At the DFT-r2SCAN level, Ba<sub>2</sub>Ag<sub>2</sub>AsBi (No. 187) shows a conventional cell volume (6 atoms) of 184.5 Å³.
According to PET-OMat-S+D3(BJ) (machine-learned potential), Hf<sub>2</sub>ZrS<sub>6</sub> (No. 148) has a volume of the conventional unit cell (hexagonal axes, Z = 3) of 583.3 Å³.
According to DFT-r2SCAN, MgCdO2 (Pmmn) has a unit-cell volume of 90.45 Å³ and a number of atoms in the cell of 8.
According to DFT-r2SCAN, TaNbCo2 (P21/m) has a conventional cell volume (8 atoms) of 114.2 Å³.
According to DFT-HSE06, Ba<sub>4</sub>GeP (No. 123) has a unit-cell volume (6 atoms) of 242.5 Å³ and a volume per atom of 40.41 Å³.
According to rigid-ion Morse (force field), TiO2 (P3121) has a volume of the conventional unit cell (Z = 3) of 172.7 Å³.
At the HSEsol level, YAgTe<sub>2</sub> (No. 113) shows a unit cell volume of 229.4 Å³ and a number of atoms in the cell of 8.
According to PET-OMat-S (machine-learned potential), Ti<sub>2</sub>FeN (No. 194) has a unit-cell volume (Z = 2) of 94.61 Å³ and a volume per atom of 11.83 Å³.
At the DFT-r2SCAN level, Fe5Co2Pd5 (P4/mmm) shows a volume of the conventional unit cell of 158.5 Å³ and a number of atoms in the cell of 12.
At the DFT-r2SCAN level, BaAl2 (Imma) shows a conventional cell volume of 326.5 Å³, a number of formula units Z of 4 and a volume per atom of 27.21 Å³.
According to MACE-MPA-0 (machine-learned potential), KTi2PbO6 (C2/c) has a cell volume V of 658.6 Å³ and a number of atoms in the cell of 40.
According to DFT-PBEsol, HfTiO<sub>4</sub> (No. 4) has a cell volume V (12 atoms) of 121.3 Å³.
According to DFT-PBEsol, BaPdSbO₆ (P312) has a unit-cell volume of 137.9 Å³ and a number of atoms in the cell of 9.
According to DFT-PBEsol, Sc4Fe (I4/m) has a cell volume (10 atoms) of 201.0 Å³ and a volume per atom of 20.10 Å³.
At the DFT-PBE level, Li<sub>2</sub>RuN (No. 191) shows a unit cell volume of 43.80 Å³ and a number of atoms in the cell of 4.
At the SevenNet-0 (machine-learned potential) level, ZnBi<sub>2</sub>TiO<sub>6</sub> (No. 146) shows a cell volume (hexagonal axes) of 396.5 Å³ and a number of formula units Z of 3.
At the DFT-PBEsol level, YScCu<sub>2</sub>Ga<sub>2</sub> (No. 164) shows a cell volume V (6 atoms) of 104.0 Å³.
According to TM, FrAg<sub>3</sub>S<sub>2</sub> (No. 164) (remark: doubtful: it relaxed to a cell whose proportions differ from the given one's by over 8%) has a volume of the conventional unit cell (6 atoms) of 171.6 Å³.
According to DFT-r2SCAN, BaCaSn<sub>4</sub> (No. 216) has a cell volume of 735.1 Å³ and a number of atoms in the cell of 24.
At the DFT-PBEsol level, InGaMgO<sub>4</sub> (No. 74) shows a unit-cell volume (Z = 4) of 325.5 Å³ and a volume per atom of 11.62 Å³.
According to r2SCAN+U, BaSrNiWO<sub>6</sub> (No. 216) has a unit cell volume of 511.6 Å³ and a number of atoms in the cell of 40.
According to r2SCAN+D3(BJ), ScAl<sub>2</sub>Si (No. 119) has a unit cell volume of 128.5 Å³ and a number of atoms in the cell of 8.
According to DFT-r2SCAN, Ta<sub>3</sub>Ru<sub>4</sub>Ga (No. 12) has a unit cell volume (16 atoms) of 242.1 Å³.
At the DFT-r2SCAN level, Mg<sub>4</sub>Sc<sub>4</sub>ZnAg (No. 65) shows a conventional cell volume of 433.1 Å³ and a number of atoms in the cell of 20.